DFT (r2SCAN) predicts that δ-iron selenide has a spin polarisation of the current along its most favourable direction of 0.00 %, a maximum altermagnetic spin splitting of 0.00 eV, a mean altermagnetic spin-splitting energy ⟨ΔE⟩ of 0.000 eV and an energy of the lowest non-altermagnetic order relative to the lowest altermagnetic order of -140.2 meV per magnetic atom. DFT (r2SCAN) predicts that Cu1 Nd2 O6 Ti1 in P2_1/c has a spin polarisation of the current along its most favourable direction of 0.00 %, a maximum altermagnetic spin splitting of 0.00 eV, a mean altermagnetic spin-splitting energy ⟨ΔE⟩ of 0.000 eV and an energy of the lowest non-altermagnetic order relative to the lowest altermagnetic order of -5.0 meV per magnetic atom. DFT (r2SCAN) predicts that Cr2Mo3N6 in Cm (remark: not an altermagnet, but too close in energy to one to be ranked) has a spin polarisation of the current along its most favourable direction of 0.00 %, a maximum altermagnetic spin splitting of 0.00 eV and a mean altermagnetic spin-splitting energy ⟨ΔE⟩ of 0.000 eV. r2SCAN+U predicts that Mn2O3 in C2/c has a spin polarisation of the current along its most favourable direction of 0.00 %, a maximum altermagnetic spin splitting of 0.00 eV, a mean altermagnetic spin-splitting energy ⟨ΔE⟩ of 0.000 eV and an energy of the lowest non-altermagnetic order relative to the lowest altermagnetic order of -37.5 meV per magnetic atom.